Calculated properties

RuSc16Pt15O56 in No. 166
functional: r²SCAN
remark: the magnetic order is undecided
largest atom-resolved magnetic moment: 1.17 Bohr magnetons
saturation magnetization: 0.02 T